Computed values

We ran DFT-PBEsol on Co2Hf in #227 and found that its conventional cell volume (24 atoms) is 312.1 Å³ and its volume per atom is 13.00 Å³. We ran PET-OMAD-S (machine-learned potential) on ZrSe2 in #14 and found that its unit cell volume is 269.2 Å³, its number of formula units Z is 4 and its volume per atom is 22.43 Å³. We ran DFT-PBEsol on NbFeB in P-62m and found that its unit cell volume (Z = 3) is 96.31 Å³. When Mo2Sb3P2 in Amm2 is calculated with r2SCAN+rVV10, the volume of the unit cell is 593.3 Å³ and the number of atoms in the cell is 28.